crystal, symmetry, system, functional, result
indium niobium oxide (InNbO₃), R3̄, -, HSE06 + SOC, "undoped conductivity over relaxation time (a, 900 K) 0.0011 ×10¹⁸ per Ω m s; undoped conductivity over relaxation time (c, 900 K) 0.00077 ×10¹⁸ per Ω m s"
C8H20N22O6, P-1, -, r2SCAN+rVV10, mean Bader basin volume (C) 6.3 Å³; mean Bader basin volume (H) 3.4 Å³; mean Bader basin volume (O) 15.4 Å³; mean Bader basin volume (N) 12.5 Å³
SnSbSe₄, P2/m, -, r2SCAN+rVV10, absorption of a small sphere in water (400 to 700 nm) 6.0 μm²/μm³; absorption of a small sphere in water (700 to 1350 nm) 4.3 μm²/μm³
K4Pa3NpSe8, R-3m, 237Np Mössbauer spectrum, r2SCAN+rVV10, isomer shift against NpAl2 (Np) 22 mm/s